DFT results

rev-vdW-DF2 run on WNi3 (space group I4/mmm, tetragonal) finished: volume of the conventional unit cell (8 atoms) = 93.90 Å³
rSCAN run on TlNO2 (space group P3121) finished: volume of the conventional unit cell (12 atoms) = 194.0 Å³
r²SCAN run on ZrPdGe (space group P21/m, monoclinic) finished: volume of the conventional unit cell (Z = 6) = 308.4 Å³, volume per atom = 17.13 Å³
PBEsol run on Ba2AlTaO6 (space group P4/mmm, tetragonal) finished: volume of the conventional unit cell = 127.1 Å³, number of formula units Z = 1
HSE06 run on Cu3Ag (space group P-6m2, hexagonal) finished: volume of the conventional unit cell (Z = 1) = 54.73 Å³
r²SCAN run on AlTi3O6 (space group P2/c, monoclinic) finished: volume of the conventional unit cell (40 atoms) = 395.6 Å³
LAK run on BaCaMg (space group Imma, orthorhombic) finished: volume of the conventional unit cell = 523.5 Å³, number of formula units Z = 4
r²SCAN run on Y3Rh (space group Pnma, orthorhombic) finished: volume of the conventional unit cell (Z = 4) = 436.3 Å³, volume per atom = 27.27 Å³